Computed values

Cr$_{3}$IrN(110) slab [Pm$\bar{3}$m], outermost layer 2 Cr, subsurface CrIrN and, on the other side, outermost layer CrIrN, subsurface 2 Cr by DFT (r2SCAN) -> averaged surface energy E$_{surf}$ 2.51 J/m², isotropic part of the mean tensile surface stress 1.6 N/m